At the r²SCAN level, Rh3MnS4 [P-43m] shows a magnetic moment of 0.00 μB per formula unit.
At the PBEsol level, CaBa4LiSi8B4O28 [Fmm2] (remark: the magnetic order is undecided) shows a total spin moment of 0.93 μB/formula unit.
At the revPBE level, FeNdO3 [Pnma] (remark: in its own antiferromagnetic order; 4f moments left out) shows a total magnetic moment per formula unit of 0.00 μB.
According to r²SCAN, Pb2PtSe2 [P1] has a magnetic moment per formula unit of 0.00 μB.
At the LDA level, RhFeSc [Imma] (remark: another spin order may be lower) shows a net magnetic moment of 2.00 μB/formula unit.
At the r²SCAN+rVV10 level, HCoOCl [P6_3mc] (remark: other calculations of this phase find no net moment) shows a total magnetic moment of 3.0 μB/formula unit.
At the PBE+U level, NiAs-type MnSe shows a magnetic moment per formula unit of 0.00 μB.
At the r²SCAN level, MnPbF6 [R-3m] shows a net moment per formula unit of 0.00 μB.
According to r²SCAN, Ca2CN [C2/m] has a total magnetic moment per formula unit of 0.00 μB.
According to r²SCAN+rVV10, Y2Lu2C3 [C2] has a total magnetic moment of 0.00 μB/formula unit.
According to r²SCAN+U, Mn2La2O7 [Fd-3m] has a net magnetic moment of 6.00 μB/formula unit.
According to vdW-DF-cx, NiCo2Mo3 [P-6m2] (remark: another spin order may be lower) has a total magnetic moment of 0.75 μB per formula unit.
At the r²SCAN level, Al7Au23NiLa16At [P1] shows a total moment μ_tot of 0.00 μB per formula unit.
According to r²SCAN, Pt2CoCr [P4/mmm] has a magnetic moment of 5.17 μB/formula unit.
At the r²SCAN+U level, Mn2Ge3O8 [C2/m] shows a total magnetic moment of 0.00 μB per formula unit.
According to HSE06, BeTlLiF4 [P6_3] has a total magnetic moment of 0.00 μB per formula unit.
At the r²SCAN+rVV10 level, VCrTe4 [Pmn2_1] shows a total moment μ_tot of 5.05 μB per formula unit.
According to r²SCAN, CdSiAsP [I2_12_12_1] has a total magnetic moment of 0.00 μB/formula unit.
According to HSE06, WAg4O5 [Cmcm] has a magnetic moment per formula unit of 0.00 μB.
At the r²SCAN-L level, Al3Cr [I4/mmm] (remark: not the ground state) shows a total magnetic moment per formula unit of 2.34 μB.
According to HSE06, rock-salt EuS [Fm-3m] has a magnetic moment of 7.0 μB/formula unit.
At the BEEF-vdW level, Sr3V2Se7 [I4/mmm] (remark: another spin order may be lower) shows a net moment per formula unit of 2.22 μB.
According to r²SCAN+rVV10, NaCaVO4 [Cmcm] has a magnetic moment per formula unit of 0.00 μB.
At the r²SCAN level, Mg5Y3 [Cmmm] shows a total magnetic moment of 0.00 μB per formula unit.
According to r²SCAN, Nb4Na3O8 [P-6m2] has a total spin moment of 0.00 μB/formula unit.
According to r²SCAN+rVV10, Ra2SbTe2F3 [Aem2] has a total spin moment of 0.00 μB/formula unit.
According to r²SCAN, NiCoMnGe [P4_2/mmc] has a magnetic moment of 5.43 μB/formula unit.
According to r²SCAN+rVV10, Sc3Bi2Se [Fddd] has a total moment μ_tot of 0.00 μB per formula unit.
At the r²SCAN level, HgCuS2 [I-42d] shows a total magnetic moment of 0.00 μB per formula unit.
According to r²SCAN+U, Fe2MnLi6O6 [C2/m] has a net moment per formula unit of 3.0 μB.
According to HSE06, K3CsF4 [C2/m] has a net magnetic moment of 0.00 μB per formula unit.
At the PBE level, NiCoBaAs2 [I-4m2] (remark: other calculations of this phase find no net moment) shows a magnetic moment of 1.29 μB per formula unit.